First-principles data

* AgGaCr4S8 (space group F-43m), at 600 K: r2SCAN frequency ω at which the normalized cumulative κL reaches 50% 38 cm-1, frequency ω at which the normalized cumulative κL reaches 90% 144 cm-1
* rhombohedral TiCoF6 (space group R-3, #148), 300 K: r2SCAN+U frequency ω at which the normalized cumulative κL reaches 50% 68 cm-1, frequency ω at which the normalized cumulative κL reaches 90% 280 cm-1
* monoclinic Hf3Ba2S8 (space group C2/m, #12), 300 K: r2SCAN+rVV10 frequency ω at which the normalized cumulative κL reaches 50% 30 cm-1, frequency ω at which the normalized cumulative κL reaches 90% 93 cm-1
* orthorhombic Al5As3Se3 (space group Pmm2, #25), 300 K: r2SCAN frequency ω at which the normalized cumulative κL reaches 50% 58 cm-1, frequency ω at which the normalized cumulative κL reaches 90% 127 cm-1
* TiFeIrGa (space group F-43m), at 300 K: r2SCAN frequency ω at which the normalized cumulative κL reaches 50% 87 cm-1, frequency ω at which the normalized cumulative κL reaches 90% 190 cm-1
* trigonal Mg2CaAsP (space group P3m1, #156), 300 K: r2SCAN frequency ω at which the normalized cumulative κL reaches 50% 83 cm-1, frequency ω at which the normalized cumulative κL reaches 90% 157 cm-1
* orthorhombic AlBa3As3 (space group Cmce, #64), 300 K: r2SCAN+rVV10 frequency ω at which the normalized cumulative κL reaches 50% 26 cm-1, frequency ω at which the normalized cumulative κL reaches 90% 75 cm-1
* orthorhombic CrO (space group Cccm, #66), 300 K: r2SCAN+U frequency ω at which the normalized cumulative κL reaches 50% 92 cm-1, frequency ω at which the normalized cumulative κL reaches 90% 212 cm-1
* V2OF5 (space group P1), at 300 K: r2SCAN+U frequency ω at which the normalized cumulative κL reaches 50% 85 cm-1, frequency ω at which the normalized cumulative κL reaches 90% 248 cm-1
* B20 OsSi, 300 K: r2SCAN frequency ω at which the normalized cumulative κL reaches 50% 73 cm-1, frequency ω at which the normalized cumulative κL reaches 90% 159 cm-1
* Ag2Mg2TeO6 (space group C2/m), at 300 K: r2SCAN frequency ω at which the normalized cumulative κL reaches 50% 49 cm-1, frequency ω at which the normalized cumulative κL reaches 90% 163 cm-1
* tetragonal NiCoSi4 (space group P4/mmm, #123), 300 K: r2SCAN frequency ω at which the normalized cumulative κL reaches 50% 144 cm-1, frequency ω at which the normalized cumulative κL reaches 90% 297 cm-1